Computed values

With r2SCAN, we obtain for Mg4Cu2Zn3 [C2/m] an EFG tensor eigenvalue Vzz for Cu of 2.52 ×10²¹ V/m², an EFG asymmetry parameter η at the Cu site of 0.74, an abs(CQ) for Cu of 13.4 MHz and a Cu NQR frequency ν_NQR (highest line) of 7.30 MHz.

With r2SCAN, we obtain for NaHP2O6 [C2/c] an EFG tensor eigenvalue Vzz for Na of -1.78 ×10²¹ V/m², an EFG asymmetry parameter η at the Na site of 0.22, an abs(CQ) for Na of 4.48 MHz, a Na NQR frequency ν_NQR (highest line) of 2.26 MHz, an EFG tensor eigenvalue Vzz for H of 0.58 ×10²¹ V/m² and an EFG asymmetry parameter η at the H site of 0.33.

Calculations on Y2Ti2O5Te2 [I4/mmm] with r²SCAN+rVV10 yield an EFG tensor eigenvalue Vzz for Y of 4.27 ×10²¹ V/m², an EFG asymmetry parameter η at the Y site of 0.00, an EFG tensor eigenvalue Vzz for Ti of 2.78 ×10²¹ V/m², an EFG asymmetry parameter η at the Ti site of 0.00, an abs(CQ) for Ti of 16.6 MHz and a Ti NQR frequency ν_NQR (highest line) of 3.56 MHz.

With r2SCAN, we obtain for La2RuRhP2O2 [P-4m2] an EFG tensor eigenvalue Vzz for La of 2.25 ×10²¹ V/m², an EFG asymmetry parameter η at the La site of 0.42, an abs(CQ) for La of 11.2 MHz, a La NQR frequency ν_NQR (highest line) of 2.35 MHz, an EFG tensor eigenvalue Vzz for Rh of 2.22 ×10²¹ V/m² and an EFG asymmetry parameter η at the Rh site of 0.00.

Calculations on Fe3Pt4Ga [Pmmm] with r2SCAN yield an EFG tensor eigenvalue Vzz for Ga of -1.05 ×10²¹ V/m², an EFG asymmetry parameter η at the Ga site of 0.22, an abs(CQ) for Ga of 4.35 MHz and a Ga NQR frequency ν_NQR (highest line) of 2.19 MHz.

With r2SCAN, we obtain for Sc2PdPtGa4 [Amm2] an EFG tensor eigenvalue Vzz for Pd of 4.61 ×10²¹ V/m², an EFG asymmetry parameter η at the Pd site of 0.14, an abs(CQ) for Pd of 73.6 MHz and a Pd NQR frequency ν_NQR (highest line) of 22.0 MHz.

With r²SCAN+U, we obtain for Ca2LaMoO6 [P-1] an EFG tensor eigenvalue Vzz for Ca of 4.12 ×10²¹ V/m², an EFG asymmetry parameter η at the Ca site of 0.22, an abs(CQ) for Ca of 4.06 MHz, a Ca NQR frequency ν_NQR (highest line) of 0.867 MHz, an EFG tensor eigenvalue Vzz for La of -22.6 ×10²¹ V/m² and an EFG asymmetry parameter η at the La site of 0.43.

With r2SCAN, we obtain for Li2AuCd2 [C2/m] an EFG tensor eigenvalue Vzz for Li of -0.06 ×10²¹ V/m², an abs(CQ) for Li of 0.058 MHz, a Li NQR frequency ν_NQR (highest line) of 0.029 MHz, an EFG tensor eigenvalue Vzz for Cd of 1.57 ×10²¹ V/m² and an EFG asymmetry parameter η at the Cd site of 0.05.

Calculations on CsSb4F13 [I-4] with r2SCAN yield an EFG tensor eigenvalue Vzz for Cs of -11.3 ×10²¹ V/m², an EFG asymmetry parameter η at the Cs site of 0.00, an abs(CQ) for Cs of 0.941 MHz, a Cs NQR frequency ν_NQR (highest line) of 0.202 MHz, an EFG tensor eigenvalue Vzz for Sb of -37.4 ×10²¹ V/m² and an EFG asymmetry parameter η at the Sb site of 0.13.

Calculations on Nb2RuAl3 [P63/mmc] with r2SCAN yield an EFG tensor eigenvalue Vzz for Nb of 1.37 ×10²¹ V/m², an EFG asymmetry parameter η at the Nb site of 0.00, an abs(CQ) for Nb of 10.6 MHz, a Nb NQR frequency ν_NQR (highest line) of 1.76 MHz, an EFG tensor eigenvalue Vzz for Ru of 0.64 ×10²¹ V/m² and an EFG asymmetry parameter η at the Ru site of 0.00.

Calculations on CaAs2O6 [C2/c] with r2SCAN yield an EFG tensor eigenvalue Vzz for Ca of 1.76 ×10²¹ V/m², an EFG asymmetry parameter η at the Ca site of 0.82, an abs(CQ) for Ca of 1.74 MHz and a Ca NQR frequency ν_NQR (highest line) of 0.345 MHz.

Calculations on Ni2Pd4As3 [Amm2] with r2SCAN yield an EFG tensor eigenvalue Vzz for Ni of -1.39 ×10²¹ V/m², an EFG asymmetry parameter η at the Ni site of 0.32, an abs(CQ) for Ni of 5.46 MHz and a Ni NQR frequency ν_NQR (highest line) of 2.77 MHz.

With r²SCAN+rVV10, we obtain for Cs2CaZnBi2 [Ibam] an EFG tensor eigenvalue Vzz for Bi of -38.9 ×10²¹ V/m², an EFG asymmetry parameter η at the Bi site of 0.33, an abs(CQ) for Bi of 397 MHz and a Bi NQR frequency ν_NQR (highest line) of 65.5 MHz.

Calculations on Ca3Ni4Al4 [I-43m] with r2SCAN yield an EFG tensor eigenvalue Vzz for Ca of -5.69 ×10²¹ V/m², an EFG asymmetry parameter η at the Ca site of 0.00, an abs(CQ) for Ca of 5.62 MHz, a Ca NQR frequency ν_NQR (highest line) of 1.20 MHz, an EFG tensor eigenvalue Vzz for Ni of -0.11 ×10²¹ V/m² and an EFG asymmetry parameter η at the Ni site of 0.00.

With r²SCAN+U, we obtain for CsCaUBr6 [P-31c] an EFG tensor eigenvalue Vzz for Cs of -1.97 ×10²¹ V/m², an EFG asymmetry parameter η at the Cs site of 0.00, an abs(CQ) for Cs of 0.164 MHz, a Cs NQR frequency ν_NQR (highest line) of 0.035 MHz, an EFG tensor eigenvalue Vzz for Ca of -0.111 ×10²¹ V/m² and an EFG asymmetry parameter η at the Ca site of 0.00.

Calculations on Y3RuPt2In2Sn [Amm2] with r2SCAN yield an EFG tensor eigenvalue Vzz for Ru of 13.1 ×10²¹ V/m², an abs(CQ) for Ru of 146 MHz, a Ru NQR frequency ν_NQR (highest line) of 43.8 MHz, an EFG tensor eigenvalue Vzz for In of 4.21 ×10²¹ V/m² and an EFG asymmetry parameter η at the In site of 0.55.